r2SCAN run on SrCaMgSi2O7 (space group P2_1) finished: number of 3p electrons per silicon atom in filled states = 0.9, centroid of the occupied Si 3p PDOS (E_VBM = 0) = -3.47 eV, number of 2p electrons per oxygen atom in filled states = 5.3, centroid of the occupied O 2p PDOS (E_VBM = 0) = -1.93 eV
PBEsol run on RbTlBr3 (space group R-3), Vac_{Tl}^{0} center (site 2 of 2), 40-atom cell finished: theoretical HOMO-LUMO gap = 0.000 eV
r2SCAN+rVV10 run on Te (tellurium) (space group R-3), (10-11) surface plane, Te-terminated, with Te, Te, Te and Te beneath finished: half the trace of the surface stress tensor (tensile positive) = 0.0 N/m
r2SCAN+U run on Li2Mn3O7 (space group P-1) finished: valence band edge splitting ΔE_v between spin channels = 0.48 eV, conduction band edge splitting ΔE_c between spin channels = 0.45 eV
r2SCAN run on ScGaN2 (space group P4/nmm), on the lattice of ScAlN2 finished: avg. NN distance r_NN = 2.044 Å, average distance from the Ga site to its 6 nearest neighbors = 2.132 Å
HLE16 run on Fr2TlInBr6 (space group Fm-3m) finished: direction-averaged hole mass m_h (harmonic mean) = 0.876 m_e
r2SCAN run on CsNaHfO3 (space group Cmcm), at 600 K finished: median v_g of heat-carrying phonons along the direction of lowest κ = 1.6 km/s, median relaxation time τ of the heat carriers in the most thermally resistive direction = 7.5 ps
r2SCAN+rVV10 run on Rb3Nd2AcSe6 (space group C2/m) finished: electron mass parallel to the b-axis = 0.49 m_e, m_e* (8° from [100]) = 0.52 m_e, electron effective mass at 8° from the normal to the ab plane = 0.70 m_e
PBEsol run on RbPtO6Br (space group P312) (remark: doubtful) finished: relative permittivity ε_r (electronic contribution, averaged over directions) = 6.028, static refractive index n(0) averaged over directions = 2.455
r2SCAN run on Y6C3SeS2 (space group C2/m) finished: single-crystal elastic constant C46 = -4.1 GPa
HSE06 run on TmMgGa (space group P-62m) finished: Seebeck coefficient at zero doping and 300 K with 1/τ(E) ∝ DOS(E) = -1 μV/K, Seebeck coefficient at zero doping and 600 K with 1/τ(E) ∝ DOS(E) = 3 μV/K, Seebeck coefficient at zero doping and 900 K with 1/τ(E) ∝ DOS(E) = 3 μV/K
r2SCAN run on Sr3Rh2O9 (space group R-3c) finished: theoretical electronic band gap = 0.97 eV
r2SCAN+rVV10 run on K2AtCl (space group R-3m) finished: in-plane electron effective mass m*_ab = 0.36 m_e, electron m* (∥ c) = 0.33 m_e
r2SCAN run on Pd8Sn3 (space group C2/m), +4.5% uniaxial strain along [100] finished: a-axis lattice constant = 9.001 Å, unit-cell parameter b = 3.927 Å, c lattice constant = 10.64 Å, mass density = 11.15 g/cm3, avg. NN distance r_NN = 2.749 Å, shortest Pd–neighbor distance in the first coordination shell = 2.722 Å
r2SCAN+rVV10 run on Cs2Pb2O3 (space group I2_13) finished: mean force-constant self-term for Cs = 43 N/m, mean force-constant self-term for Pb = 199 N/m, mean force-constant self-term for O = 111 N/m
r2SCAN+rVV10 run on Sr3Ca3TiS8 (space group R-3m), at 600 K finished: lattice thermal conductivity along the a axis = 1.9 W m-1 K-1, κ_L,b = 1.9 W m-1 K-1, LTC along the c-axis = 2.3 W m-1 K-1